First-principles data

formula, space group, theory, remark, result
FS2Ta, "Imma, No. 74", SevenNet-0 (machine-learned potential), -, unit cell volume (16 atoms) 379.4 Å³; volume per atom 23.71 Å³
chalcopyrite CuAlS2, I-42d, LAK, -, unit cell volume 305.0 Å³; number of atoms in the cell 16
monoclinic CuF2, "P21/c, No. 14", SevenNet-0 (machine-learned potential), not the ground state, conventional cell volume (Z = 2) 71.90 Å³
HfInIrPd, "F-43m, No. 216", HSE06, -, cell volume V 276.5 Å³; number of atoms in the cell 16
AuSe4W, "P2/m, No. 10", r2SCAN+rVV10, -, volume of the conventional unit cell (6 atoms) 137.1 Å³
CsCuF5Ni, "Imma, No. 74", r2SCAN+U, -, cell volume 495.4 Å³; number of atoms in the cell 32
BiO3Sc, "Pcca, No. 54", MS1, -, unit cell volume (20 atoms) 305.5 Å³; volume per atom 15.28 Å³
Br6CsInK2, "R3, No. 146", r2SCAN+rVV10, -, unit cell volume (hexagonal axes) 1164 Å³; number of atoms in the cell 30
Hf3O2P4Zr, "Amm2, No. 38", PBEsol, -, cell volume (20 atoms) 505.0 Å³
Pr3CoGe3, C2/m, PBE, -, unit-cell volume 651.8 Å³; number of atoms in the cell 28
Cd2ZnTe3, I-4m2, PBEsol, -, volume of the unit cell 384.4 Å³; number of formula units Z 2; volume per atom 32.03 Å³
As3Ga3In2P2, "Cm, No. 8", PBE+D3(BJ), -, cell volume V 481.2 Å³; number of formula units Z 2
As2Se2TiZr, "C2/c, No. 15", PBEsol, -, conventional cell volume (24 atoms) 448.5 Å³; volume per atom 18.69 Å³
N10O6Re4Si5Zn3, "Pm, No. 6", PBEsol, -, volume of the unit cell 271.0 Å³; number of formula units Z 1
Se2Zr, "P21/c, No. 14", PBEsol, -, unit cell volume 272.3 Å³; number of formula units Z 4; volume per atom 22.69 Å³
GeHfO3, "P4mm, No. 99", PBEsol, doubtful: two programs disagree under PBEsol, unit cell volume 67.24 Å³; number of atoms in the cell 5; volume per atom 13.45 Å³
Cd4Hg2S3Se3, P3m1, PBEsol, -, unit cell volume 319.4 Å³; number of atoms in the cell 12
P3Sc4Se, "I4/mmm, No. 139", optB86b-vdW, -, unit cell volume (16 atoms) 301.5 Å³; volume per atom 18.84 Å³
PtNiGeSi, Pmn21, SevenNet-l3i5 (machine-learned potential), -, unit cell volume 116.0 Å³; number of atoms in the cell 8; volume per atom 14.50 Å³
CsF7Sc2, "Cmmm, No. 65", optB88-vdW, -, unit cell volume 300.4 Å³; number of atoms in the cell 20
MnBiO3, Pm-3m, PBEsol, -, cell volume (Z = 1) 56.96 Å³; volume per atom 11.39 Å³
Hf4ZnP, I422, r2SCAN+D3(BJ), -, unit-cell volume (12 atoms) 218.3 Å³; volume per atom 18.19 Å³
HfZr2Pt4As4, Pm, SevenNet-l3i5 (machine-learned potential), -, unit-cell volume 204.0 Å³; number of atoms in the cell 11
CaHfNi2, "P4/mmm, No. 123", r2SCAN, -, cell volume (Z = 1) 71.41 Å³
Ge2K2Mg2O7, "P-31m, No. 162", r2SCAN, -, cell volume V (13 atoms) 158.5 Å³
TaTi, "R-3m, No. 166", PBEsol, -, conventional cell volume (hexagonal axes) 104.8 Å³; number of formula units Z 3
AgAu2Sb3Sr3, "P63/mmc, No. 194", r2SCAN, -, unit cell volume (Z = 2) 510.7 Å³
Be2Cd3SSe4, "I-4m2, No. 119", r2SCAN, -, unit cell volume 460.9 Å³; number of atoms in the cell 20
GaGe2SbSe5, "P3m1, No. 156", rev-vdW-DF2, -, unit-cell volume 211.9 Å³; number of formula units Z 1
AlB3N4, "P-4m2, No. 115", GFN1-xTB (tight binding), -, unit cell volume 57.43 Å³; number of formula units Z 1
alumotantite (AlO4Ta), -, MACE-MPA-0 (machine-learned potential), -, cell volume 248.0 Å³; number of formula units Z 4
KLiNb2O6, R3, PBEsol, -, "volume of the unit cell (hexagonal axes, 30 atoms) 371.9 Å³"